Hf4W2C3P3 [C2/c] by r2SCAN meta-GGA → Vzz(W) 3.02 ×10²¹ V/m², electric field gradient asymmetry η at the tungsten nucleus 0.84
Co1 Cr3 V4 [Pmmm, #47] by r2SCAN meta-GGA → Vzz(Co) 4.19 ×10²¹ V/m², electric field gradient asymmetry η at the cobalt nucleus 0.17, absolute value of the nuclear quadrupole coupling constant of cobalt 42.6 MHz, highest Co NQR frequency 9.10 MHz
Ba2 Ga10 Pd1 [I4/mmm, #139] by r2SCAN meta-GGA → Vzz(Ba) 2.72 ×10²¹ V/m², electric field gradient asymmetry η at the barium nucleus 0.00, absolute value of the nuclear quadrupole coupling constant of barium 15.5 MHz, highest Ba NQR frequency 7.77 MHz
As1 C1 Co1 Na3 O7 [P2₁, #4] by r2SCAN+U → Vzz(Co) 9.36 ×10²¹ V/m², electric field gradient asymmetry η at the cobalt nucleus 0.55, absolute value of the nuclear quadrupole coupling constant of cobalt 95.0 MHz, highest Co NQR frequency 19.7 MHz, Vzz(C) 3.07 ×10²¹ V/m², electric field gradient asymmetry η at the carbon nucleus 0.06
Cs3 Cu1 F9 Zn2 [C2/m, #12] by r2SCAN+U → Vzz(Cu) 21.4 ×10²¹ V/m², electric field gradient asymmetry η at the copper nucleus 0.05, absolute value of the nuclear quadrupole coupling constant of copper 114 MHz, highest Cu NQR frequency 56.9 MHz, Vzz(Zn) 6.38 ×10²¹ V/m², electric field gradient asymmetry η at the zinc nucleus 0.10
BaN2F [Pmmn] by r2SCAN meta-GGA → Vzz(Ba) 1.26 ×10²¹ V/m², electric field gradient asymmetry η at the barium nucleus 0.89, absolute value of the nuclear quadrupole coupling constant of barium 7.22 MHz, highest Ba NQR frequency 4.06 MHz, Vzz(N) 5.01 ×10²¹ V/m², electric field gradient asymmetry η at the nitrogen nucleus 0.86
Ca1 Cu1 Ge2 Ni1 [I4̄m2, #119] by r2SCAN meta-GGA → Vzz(Ge) 7.32 ×10²¹ V/m², electric field gradient asymmetry η at the germanium nucleus 0.35, absolute value of the nuclear quadrupole coupling constant of germanium 34.7 MHz, highest Ge NQR frequency 5.73 MHz
Pt2 Sb1 Sn1 Sr1 [P2₁/m, #11] by r2SCAN meta-GGA → Vzz(Sb) -18.2 ×10²¹ V/m², electric field gradient asymmetry η at the antimony nucleus 0.41, absolute value of the nuclear quadrupole coupling constant of antimony 239 MHz, highest Sb NQR frequency 69.6 MHz